Computed values

Q: What does r2SCAN+rVV10 give for La₅ZnSe₄ in I4/mmm, #139?
A: The interband ε2 (0.5 eV) is 53, the interband ε2 (0.75 eV) is 36, the interband ε2 (1 eV) is 28, the interband ε2 (1.25 eV) is 14, the interband ε2 (1.5 eV) is 7.7 and the interband ε2 (2 eV) is 5.6.

Task: estimate the DFT (r2SCAN) result for KScHBP2O9 in P-1.
Answer: mean phonon frequency (K) 115 cm-1, mean phonon frequency (Sc) 291 cm-1, mean phonon frequency (H) 1668 cm-1, mean phonon frequency (B) 847 cm-1, mean phonon frequency (P) 654 cm-1 and mean phonon frequency (O) 531 cm-1

Task: estimate the DFT (r2SCAN) result for the V₂AlC/diamond(111) metal-semiconductor junction.
Answer: interface energy 2.10 J/m²

Task: estimate the hybrid DFT (HSE06) result for C on Si's site next to interstitial H in 4H-SiC in P63mc.
Answer: transition level above valence band (+1/0) 1.50 eV, transition level below conduction band (+1/0) 1.64 eV, transition level above valence band (0/-1) 2.62 eV and transition level below conduction band (0/-1) 0.52 eV

Task: estimate the r2SCAN shifted to the HSE06 gap result for RbThReN₄ in P2₁/m, #11.
Answer: refractive index at 589 nm (perpendicular to the ab plane) 2.18, refractive index at 589 nm (along b) 2.26 and refractive index at 589 nm (along a) 2.56

Task: estimate the DFT (r2SCAN) result for CrMn2Si in Fm-3m (remark: without LO-TO splitting).
Answer: highest zone-center phonon frequency 389 cm-1

Q: What does DFT (r2SCAN) give for ordered Rb₀.₅Li₀.₅NO₃ in P2₁2₁2₁, #19?
A: The energy above competing phases is 11 meV/atom.

Task: estimate the r2SCAN+rVV10 result for the La₂O₃(0001)–Pb(001) interface.
Answer: spacing 2.82 Å

Task: estimate the DFT (r2SCAN) result for a self-trapped hole (STH) in Ga₄SnO₇ in Pmn2₁, #31.
Answer: trapping energy 0.60 eV, level above valence band 1.50 eV, distortion energy 0.90 eV and hopping barrier 0.22 eV

Task: estimate the r2SCAN with spin–orbit coupling result for Ba₂Sn(OH)₈ in P2₁/c, #14.
Answer: valence spin splitting 0.00 meV, valence spin splitting coefficient α 0.00 eV Å, conduction spin splitting 0.00 meV and conduction spin splitting coefficient α 0.00 eV Å

Task: estimate the r2SCAN+U result for Rb₂BiPuO₆ in Fm3̄m, #225.
Answer: energy above hull 20 meV/atom and density 7.32 g/cm³

Task: estimate the DFT (r2SCAN) result for SrPd₂S₄ in P2₁/m, #11.
Answer: highest polar longitudinal frequency 474 cm-1

Q: What does r2SCAN+U give for a substitutionally disordered alloy of Ni₀.₆₂₅Cu₀.₃₇₅O in Fm3̄m, #225?
A: The formation energy is -1.0 eV/atom.

Q: What does DFT (r2SCAN) give for LaPuZn2Sb2O2 in P4mm?
A: The calculated least direct gap is 0.25 eV and the calculated band gap with spin-orbit coupling is 0.00 eV.

Task: estimate the DFT (r2SCAN) result for MgRhPt in Imma, #74.
Answer: unscreened plasma energy of free electrons 5.01 eV, least unscreened plasma energy over polarisations 4.90 eV, plasmonic quality −ε1/ε2 at 633 nm 0.61, sunlight absorbed by an opaque piece 29 %, daylight through a 10 nm film 21 % and width of hyperbolic range 0.00 eV

Task: estimate the DFT (r2SCAN) result for the (110) surface plane of Ti₄NbBi₄ in I4/m, #87 (Bi termination above Ti).
Answer: work function 4.2 eV

Q: What does DFT (r2SCAN) give for AgCoS₂ in R3̄m, #166?
A: The rms displacement along one axis at 0 K (Ag) is 0.052 Å, the rms displacement along one axis at 0 K (Co) is 0.036 Å and the rms displacement along one axis at 0 K (S) is 0.045 Å.

Q: What does DFT (r2SCAN) give for Y₃CuSi₃ in C2/m, #12?
A: The net magnetic moment is 0.0 μB/atom.

Q: What does DFT (r2SCAN) give for RhSc₂AlS₆ in R3̄, #148 (remark: doubtful)?
A: The mean electronic relative permittivity is 10.75 and the long-wavelength refractive index (mean over directions) is 3.279.

Q: What does DFT (r2SCAN) give for hexagonal La(OH)₃?
A: The volume is 10 Å³/atom.

Q: What does r2SCAN+rVV10 give for BiCuP₂Se₆ in R3̄, #148 (at a temperature of 300 K)?
A: The cubic forces at classical thermal displacements percent of harmonic is 18, the four phonon percent of heat carrying phonons scattering is 13 and the tunnelling percent of conductivity is 12.

Q: What does DFT (r2SCAN) give for Nb₂MnCo₃ in P6₃/mmc, #194?
A: The shear modulus is 72 GPa.

Q: What does hybrid DFT (HSE06) give for Mg3MnO4 in Pmmm?
A: The largest spin moment on one atom is 4.348 μB.

Q: What does r2SCAN+U give for Bi2MgMnO6 in R3 (at 300 K)?
A: The frequency below which heat is carried (50%) is 45 cm-1 and the frequency below which heat is carried (90%) is 160 cm-1.